monoclinic SnFBr (space group C2/m) / rVV10 / volume per atom: 22.7 A^3/atom